DFT results

monoclinic TlCuAsCl$_6$ (C2) / r2SCAN+rVV10 / magnitude of m$_s$(Cu) with SOC: 0.55 Bohr magnetons
monoclinic Tl$_2$OsCl$_4$F$_2$ (C2/m) / r2SCAN+rVV10 / magnitude of m$_s$(Os) with SOC: 0.90 Bohr magnetons
triclinic LiFe$_2$I$_2$Br$_6$ (P$\bar{1}$) / r2SCAN+U+rVV10 / magnitude of m$_s$(Fe) with SOC: 3.83 Bohr magnetons / magnitude of m$_s$(I) with SOC: 0.14 Bohr magnetons
Ba2Bi2CuZnF14 (C2/c) / r2SCAN+U / magnitude of m$_s$(Cu) with SOC: 0.80 Bohr magnetons / total spin moment (SOC included): 1.00 μB per formula unit
orthorhombic CoPt$_2$Zn (Pmmm) / r²SCAN / magnitude of m$_s$(Co) with SOC: 2.19 Bohr magnetons / magnitude of m$_s$(Pt) with SOC: 0.20 Bohr magnetons / total spin moment (SOC included): 2.47 μB per formula unit
monoclinic RbNaNpCl$_5$ (C2/c) / r2SCAN+U / magnitude of m$_s$(Np) with SOC: 3.58 Bohr magnetons / total spin moment (SOC included): 3.88 μB per formula unit
Cu6MnTaTe8 (P-4m2) / r2SCAN+rVV10 / magnitude of m$_s$(Mn) with SOC: 3.62 Bohr magnetons
orthorhombic Fr$_2$CrS$_2$ (Ibam) / r2SCAN+rVV10 / magnitude of m$_s$(Cr) with SOC: 3.19 Bohr magnetons
Pu5Os3 (I4/mcm) / r²SCAN / magnitude of m$_s$(Os) with SOC: 0.55 Bohr magnetons / total spin moment (SOC included): 23.72 μB per formula unit
YbMn2SbO6 (P21/c) / r2SCAN+U / magnitude of m$_s$(Yb) with SOC: 0.84 Bohr magnetons / magnitude of m$_s$(Mn) with SOC: 4.16 Bohr magnetons
cubic CsNa$_4$Au$_3$F$_{12}$ (Im$\bar{3}$) / r²SCAN / magnitude of m$_s$(Au) with SOC: 0.37 Bohr magnetons / total spin moment (SOC included): 1.95 μB per formula unit
orthorhombic HfZrCo (Fddd) / r²SCAN / magnitude of m$_s$(Co) with SOC: 0.67 Bohr magnetons
FePd4Pt3 (Pmmn) / r²SCAN / magnitude of m$_s$(Fe) with SOC: 3.51 Bohr magnetons / magnitude of m$_s$(Pd) with SOC: 0.28 Bohr magnetons / magnitude of m$_s$(Pt) with SOC: 0.32 Bohr magnetons / total spin moment (SOC included): 5.40 μB per formula unit
tetragonal Fe$_4$Ni$_{15}$Pt (P4/mmm) / r²SCAN / magnitude of m$_s$(Fe) with SOC: 3.15 Bohr magnetons / magnitude of m$_s$(Ni) with SOC: 0.77 Bohr magnetons / magnitude of m$_s$(Pt) with SOC: 0.22 Bohr magnetons / total spin moment (SOC included): 22.93 μB per formula unit
monoclinic Rb$_2$CePaTe$_4$ (P2/m) / r2SCAN+rVV10 / magnitude of m$_s$(Ce) with SOC: 1.14 Bohr magnetons / magnitude of m$_s$(Pa) with SOC: 1.37 Bohr magnetons / total spin moment (SOC included): 2.91 μB per formula unit
tetragonal CoPd$_6$Au (P4/mmm) / r²SCAN / magnitude of m$_s$(Co) with SOC: 2.34 Bohr magnetons / total spin moment (SOC included): 3.77 μB per formula unit
triclinic RbHg$_2$TiBr$_8$ (P$\bar{1}$) / r2SCAN+U+rVV10 / magnitude of m$_s$(Ti) with SOC: 0.86 Bohr magnetons
hexagonal LaGdH$_2$I$_4$ (P$\bar{6}$m2) / r2SCAN+rVV10 / magnitude of m$_s$(Gd) with SOC: 6.89 Bohr magnetons
trigonal Pa$_3$TeI$_7$ (P3m1) / r2SCAN+rVV10 / magnitude of m$_s$(Pa) with SOC: 1.35 Bohr magnetons / total spin moment (SOC included): 5.82 μB per formula unit
tetragonal SrYSb (I4/mmm) / r2SCAN+rVV10 / magnitude of m$_s$(Y) with SOC: 0.38 Bohr magnetons / total spin moment (SOC included): 0.76 μB per formula unit
trigonal AmMg$_2$FeH$_8$ (P$\bar{3}$m1) / r²SCAN / magnitude of m$_s$(Am) with SOC: 5.97 Bohr magnetons / total spin moment (SOC included): 6.86 μB per formula unit
orthorhombic Ba$_2$AgUS$_5$ (Cmc2$_1$) / r2SCAN+rVV10 / magnitude of m$_s$(U) with SOC: 1.08 Bohr magnetons
tetragonal LiCaUF8 (I-4) / r2SCAN+U / magnitude of m$_s$(U) with SOC: 0.77 Bohr magnetons / total spin moment (SOC included): 0.90 μB per formula unit
orthorhombic UTcS$_3$ (Pnma) / r²SCAN / magnitude of m$_s$(U) with SOC: 1.77 Bohr magnetons / magnitude of m$_s$(Tc) with SOC: 0.71 Bohr magnetons / total spin moment (SOC included): 0.90 μB per formula unit
MnHfF6 (C2/m) / r2SCAN+U+rVV10 / magnitude of m$_s$(Mn) with SOC: 4.22 Bohr magnetons / total spin moment (SOC included): 5.00 μB per formula unit
monoclinic PdAuTeO$_6$ (C2/c) / r²SCAN / magnitude of m$_s$(Au) with SOC: 0.34 Bohr magnetons
MnUSe3 (Cmcm) / r²SCAN / magnitude of m$_s$(Mn) with SOC: 4.29 Bohr magnetons / magnitude of m$_s$(U) with SOC: 1.88 Bohr magnetons
tetragonal YbPd$_5$Al$_2$ (I4/mmm) / r²SCAN / magnitude of m$_s$(Yb) with SOC: 0.38 Bohr magnetons
monoclinic RbPb$_2$PuBr$_8$ (P2/m) / r2SCAN+U / magnitude of m$_s$(Pu) with SOC: 4.65 Bohr magnetons / total spin moment (SOC included): 4.86 μB per formula unit
orthorhombic Na$_3$Yb$_2$(BO$_3$)$_3$ (Amm2) / r²SCAN / magnitude of m$_s$(Yb) with SOC: 0.85 Bohr magnetons
rhombohedral Sc$_2$HfVO$_6$ (R3) / r2SCAN+U / magnitude of m$_s$(V) with SOC: 2.21 Bohr magnetons
trigonal Pd$_7$Pt$_4$Cu (P$\bar{3}$m1) / r²SCAN / magnitude of m$_s$(Pt) with SOC: 0.12 Bohr magnetons / total spin moment (SOC included): 1.47 μB per formula unit